Simulation summary

formula, method, unit-cell volume (8 atoms) [Å³], volume per atom [Å³]
B1 CsBr, r2SCAN, 392.2, 49.03